At the DFT-r2SCAN level, Th4UC5 in I4/m shows a unit cell volume (Z = 2) of 369.2 Å³.
According to r2SCAN+rVV10, BaLaBr5 in C2/c has a unit cell volume (28 atoms) of 887.6 Å³.
At the WC level, BaSrSn4 in P2/m shows a cell volume of 201.4 Å³ and a number of formula units Z of 1.
According to DFT-PBEsol, Sc2FeCo3 in P63/mmc has a conventional cell volume (Z = 2) of 158.1 Å³.
According to DFT-r2SCAN, CSi7 in R-3m has a cell volume (hexagonal axes, 48 atoms) of 885.7 Å³ and a volume per atom of 18.45 Å³.
According to DFT-r2SCAN, RbCr5Te6Se2 in C2/m has a volume of the conventional unit cell (28 atoms) of 740.0 Å³.
According to DFT-PBE, TaCr5N6 in P-6m2 has a unit-cell volume (12 atoms) of 103.6 Å³.
According to r2SCAN+rVV10, SrGa2S4 in Cccm has a conventional cell volume of 654.1 Å³ and a number of formula units Z of 4.
At the r2SCAN+D3 level, Tl2Ba2CaCu2O8 in I4/mmm shows a conventional cell volume of 437.4 Å³, a number of atoms in the cell of 30 and a volume per atom of 14.58 Å³.
According to DFT-PBEsol, TaIrSi in F-43m has a volume of the conventional unit cell of 204.8 Å³ and a number of formula units Z of 4.
At the r2SCAN+rVV10 level, Si in Pbam shows a conventional cell volume (16 atoms) of 333.2 Å³.
At the DFT-HSE06 level, YbPt in Pm-3m shows a unit cell volume (Z = 1) of 42.45 Å³ and a volume per atom of 21.23 Å³.
At the rigid-ion Morse (force field) level, LN-type ZnTiO3 shows a cell volume (hexagonal axes, Z = 6) of 303.4 Å³.
At the DFT-r2SCAN level, VIrGe in F-43m shows a conventional cell volume of 194.8 Å³ and a number of atoms in the cell of 12.
At the revTPSS level, TiVGe in I4/mmm shows a cell volume V of 176.8 Å³, a number of atoms in the cell of 12 and a volume per atom of 14.73 Å³.
According to DFT-r2SCAN, Mg2Pt2Zn3 in C2/m has a cell volume of 230.6 Å³, a number of atoms in the cell of 14 and a volume per atom of 16.47 Å³.